hexagonal Zr$_{3}$Ti$_{3}$NiTe$_{2}$ (zirconium titanium nickel telluride) [P$\bar{6}$2m] was studied in DFT (r2SCAN), where its formation energy equals -0.6 eV per atom.